Calculated properties

BaTaSe3 (P63/mmc) was studied in r2SCAN+rVV10, where its unscreened plasma energy of free electrons equals 2.33 eV, its least unscreened plasma energy over polarisations equals 1.61 eV, its lowest plasmon equals 1.19 eV, its width of clear window above plasmon equals 0.00 eV, its sunlight absorbed by an opaque piece equals 68 % and its daylight through a 10 nm film equals 44 %.

Zr5RuRh4 (P4/mmm) was studied in r²SCAN, where its unscreened plasma energy of free electrons equals 5.56 eV, its least unscreened plasma energy over polarisations equals 5.32 eV, its lowest plasmon equals 11.40 eV, its plasmonic quality −ε1/ε2 at 633 nm equals 0.11, its sunlight absorbed by an opaque piece equals 41 % and its daylight through a 10 nm film equals 38 %.

Sr2Pt3ZnAs4 (P-4m2) was studied in r²SCAN, where its unscreened plasma energy of free electrons equals 3.95 eV, its least unscreened plasma energy over polarisations equals 2.43 eV, its lowest plasmon equals 15.31 eV, its plasmonic quality −ε1/ε2 at 633 nm equals 0.24, its sunlight absorbed by an opaque piece equals 46 % and its daylight through a 10 nm film equals 44 %.

Within r²SCAN, PtCu2 (C2/m) is found to have a unscreened plasma energy of free electrons of 5.99 eV, a least unscreened plasma energy over polarisations of 5.81 eV, a plasmonic quality −ε1/ε2 at 633 nm of 0.43, a sunlight absorbed by an opaque piece of 33 %, a daylight through a 10 nm film of 23 % and a width of hyperbolic range of 0.00 eV.